formula & symmetry & theory & ρλ along the worst axis [×10⁻¹⁶ Ω m²] \\
\hline
Zr3ZnAl3Ge2 & P-62m & DFT (r2SCAN) & 31.9 \\
NiV2Se5 & Cmcm, no. 63 & r2SCAN+rVV10 & 349 \\